Simulation summary

crystal	symmetry	system	theory	remark	result
PbMn₂I₆	C2/m	-	rVV10	-	lowest optical-branch frequency at the BZ center (negative for an imaginary mode) 25.45 cm-1
Li₂TlPO₄	I4̄2m	uniaxially strained by -0.5% along [100]	HSE	-	lowest optical-branch frequency at the BZ center (negative for an imaginary mode) 39.06 cm-1
Ag₂CuTaTe₄	P4̄2m	-	PET-OMAD-S (machine-learned potential)	-	lowest optical-branch frequency at the BZ center (negative for an imaginary mode) 39.27 cm-1; direction-averaged lattice contribution to the thermal conductivity at 300 K 1.882 W/m·K; 300 K lattice thermal conductivity (LTC) transverse to the c axis 1.748 W/m·K; κ_L,c(300 K) 2.148 W/m·K; directionally averaged lattice thermal conductivity at 300 K without isotope scattering 1.889 W/m·K
GaAlB₂N₄	Amm2	(001) in-plane biaxial strain of +0.8%	r²SCAN	-	lowest optical-branch frequency at the BZ center (negative for an imaginary mode) 203.2 cm-1; direction-averaged lattice contribution to the thermal conductivity at 300 K 49.33 W/m·K; directionally averaged lattice thermal conductivity at 300 K without isotope scattering 51.55 W/m·K
Ba₂SrMg₂Sb₄	C2/m	in the Ba₂SrMg₂As₄ lattice	PET-OMAD-S (machine-learned potential)	-	lowest optical-branch frequency at the BZ center (negative for an imaginary mode) 64.07 cm-1
WMnFeAl	F4̄3m	(001) in-plane biaxial strain of +1%	SevenNet-0 (machine-learned potential)	-	lowest optical-branch frequency at the BZ center (negative for an imaginary mode) 138.2 cm-1
In₆P₃BiSb₂	P3m1	-	PET-OMat-S (machine-learned potential)	-	lowest optical-branch frequency at the BZ center (negative for an imaginary mode) 20.06 cm-1
chalcopyrite CdSnAs2	I-42d	-	r²SCAN	doubtful: differences from other cells or methods may come from unequal k-meshes, smearings or other settings	lowest optical-branch frequency at the BZ center (negative for an imaginary mode) 44.45 cm-1
YWN₃	C2/m	-	GGA-PBEsol	-	lowest optical-branch frequency at the BZ center (negative for an imaginary mode) 86.96 cm-1
Ni3Sn4	C2/m	-	PET-OMat-S (machine-learned potential)	-	lowest optical-branch frequency at the BZ center (negative for an imaginary mode) 92.67 cm-1
LiMgPtBi	F4̄3m	-	MACE-MPA-0 (machine-learned potential)	-	lowest optical-branch frequency at the BZ center (negative for an imaginary mode) 70.83 cm-1
Ba₂Zn₇In	P4̄m2	-	PET-OMat-S (machine-learned potential)	doubtful: it relaxed to a cell whose proportions differ from the given one's by over 8%	lowest optical-branch frequency at the BZ center (negative for an imaginary mode) 42.90 cm-1
Rh2CdHg3	Cmmm	-3% uniaxial strain along [010]	r²SCAN	-	lowest optical-branch frequency at the BZ center (negative for an imaginary mode) 63.35 cm-1
Sc₄PSe₃	I4/mmm	-	GGA-PBEsol	-	lowest optical-branch frequency at the BZ center (negative for an imaginary mode) 90.90 cm-1
WPt₂Cu	Pmmm	-	GGA-PBEsol	-	lowest optical-branch frequency at the BZ center (negative for an imaginary mode) 97.71 cm-1; electron-phonon interaction constant lambda 0.364; electron mean free path at 300 K 7.125 nm
Zr₃NbC₂N₂	P6̄m2	-	GGA-PBEsol	-	lowest optical-branch frequency at the BZ center (negative for an imaginary mode) 121.0 cm-1; e-ph resistivity at 300 K (I ∥ ab) 36.68 micro-ohm cm; c-axis resistivity due to electron-phonon scattering at 300 K 36.34 micro-ohm cm; electron-phonon interaction constant lambda 0.609; electron mean free path at 300 K 5.308 nm
LaScNi₂Al₂	P3̄m1	-	GGA-PBEsol	-	lowest optical-branch frequency at the BZ center (negative for an imaginary mode) 71.32 cm-1
In₃GaP₄	R3m	-	GGA-PBEsol	-	lowest optical-branch frequency at the BZ center (negative for an imaginary mode) 44.48 cm-1; direction-averaged lattice contribution to the thermal conductivity at 300 K 33.09 W/m·K; 300 K lattice thermal conductivity (LTC) transverse to the c axis 33.40 W/m·K; κ_L,c(300 K) 32.48 W/m·K; directionally averaged lattice thermal conductivity at 300 K without isotope scattering 33.52 W/m·K
Na₂Ga₂S₃Se	C2	-	GGA-PBEsol	-	lowest optical-branch frequency at the BZ center (negative for an imaginary mode) 70.88 cm-1; ε_∞ (isotropic average) 4.959; directionally averaged long-wavelength refractive index 2.227
Cs3KAu2AsP	Pm	-	r²SCAN	-	lowest optical-branch frequency at the BZ center (negative for an imaginary mode) 33.18 cm-1
V₂GaC MAX phase	-	(0001) in-plane biaxial strain of +1.5%	HSE	-	lowest optical-branch frequency at the BZ center (negative for an imaginary mode) 101.9 cm-1
In₃ScO₆	R3̄	-	GGA-PBEsol	-	lowest optical-branch frequency at the BZ center (negative for an imaginary mode) 88.91 cm-1; ε_∞ (isotropic average) 4.822; directionally averaged long-wavelength refractive index 2.196; double refraction (n_e − n_o) -0.038
Y₃Pd₂Al	P4/mmm	-	PET-OMat-S (machine-learned potential)	-	lowest optical-branch frequency at the BZ center (negative for an imaginary mode) 64.15 cm-1
Ni₃AgN	Pm3̄m	(001) in-plane biaxial strain of -3%	r²SCAN	-	lowest optical-branch frequency at the BZ center (negative for an imaginary mode) 142.0 cm-1
Pt₈Ag	I4/mmm	in the Pt₈Cu lattice	GGA-PBEsol	-	lowest optical-branch frequency at the BZ center (negative for an imaginary mode) 107.5 cm-1
TiMo3Se2Te6	P3m1	+2% uniaxial strain along [1-100], other dimensions held	rVV10	-	lowest optical-branch frequency at the BZ center (negative for an imaginary mode) 12.40 cm-1
TaCo5	Cmmm	-	EAM (force field)	-	lowest optical-branch frequency at the BZ center (negative for an imaginary mode) 135.3 cm-1
Zn₂SnGeP₄	I4̄	+1.2% [100]/[001] shear strain	GGA-PBEsol	-	lowest optical-branch frequency at the BZ center (negative for an imaginary mode) 85.64 cm-1
NbCdI₄	C2/m	in the VCdI₄ lattice	rVV10	doubtful: the cells may be in different spin or electronic states, so their differences needn't come from the stated change	lowest optical-branch frequency at the BZ center (negative for an imaginary mode) 40.82 cm-1
Fe₂CoNiPd₄P₄	I4̄2m	-	GGA-PBEsol	-	lowest optical-branch frequency at the BZ center (negative for an imaginary mode) 66.51 cm-1
RbAlSi	P6₃/mmc	-	GGA-PBEsol	-	lowest optical-branch frequency at the BZ center (negative for an imaginary mode) 50.94 cm-1
wurtzite ZnTe	P63mc	+2.4% biaxial strain in the (10-10) plane	GGA-PBEsol	-	lowest optical-branch frequency at the BZ center (negative for an imaginary mode) 41.96 cm-1